DFT results

Crystal	Symmetry	System	Method	Result
Y$_{3}$Ru$_{2}$Ga$_{4}$	C2/m, no. 12	99Ru Mössbauer spectrum	DFT (r2SCAN)	isomer shift against Ru metal (Ru) -0.34 mm/s; quadrupole coupling (Ru) 0.31 mm/s; field gradient Vzz (Ru) 4.03 ×10²¹ V/m²; field gradient's asymmetry (Ru) 0.93
Cu$_{2}$NpRuO$_{8}$	Cmmm, no. 65	99Ru Mössbauer spectrum	DFT (r2SCAN)	isomer shift against Ru metal (Ru) 0.14 mm/s; quadrupole coupling (Ru) 0.40 mm/s; field gradient Vzz (Ru) 5.20 ×10²¹ V/m²; field gradient's asymmetry (Ru) 0.12
WRu$_{2}$Pt	P4/mmm, no. 123	99Ru Mössbauer spectrum	DFT (r2SCAN)	isomer shift against Ru metal (Ru) -0.12 mm/s; quadrupole coupling (Ru) 0.17 mm/s; field gradient Vzz (Ru) 2.18 ×10²¹ V/m²; field gradient's asymmetry (Ru) 0.27
RuBr$_{4}$F$_{6}$	P2$_{1}$/c, no. 14	99Ru Mössbauer spectrum	r²SCAN+rVV10	isomer shift against Ru metal (Ru) 0.06 mm/s; quadrupole coupling (Ru) -0.35 mm/s; field gradient Vzz (Ru) -4.58 ×10²¹ V/m²; field gradient's asymmetry (Ru) 0.45
Y7RuBr12	R-3	99Ru Mössbauer spectrum	r²SCAN+rVV10	isomer shift against Ru metal (Ru) 0.57 mm/s; quadrupole coupling (Ru) -0.17 mm/s; field gradient Vzz (Ru) -2.13 ×10²¹ V/m²; field gradient's asymmetry (Ru) 0.00
La12Ru6Bi	Im-3	99Ru Mössbauer spectrum	DFT (r2SCAN)	isomer shift against Ru metal (Ru) 0.07 mm/s; quadrupole coupling (Ru) 0.47 mm/s; field gradient Vzz (Ru) 6.03 ×10²¹ V/m²; field gradient's asymmetry (Ru) 0.98
NiRuZnAl	Pmmm	99Ru Mössbauer spectrum	DFT (r2SCAN)	isomer shift against Ru metal (Ru) -0.46 mm/s; quadrupole coupling (Ru) -0.21 mm/s; field gradient Vzz (Ru) -2.66 ×10²¹ V/m²; field gradient's asymmetry (Ru) 0.59
Y$_{10}$Mg$_{3}$Ru	P6$_{3}$/mmc, no. 194	99Ru Mössbauer spectrum	DFT (r2SCAN)	isomer shift against Ru metal (Ru) 0.30 mm/s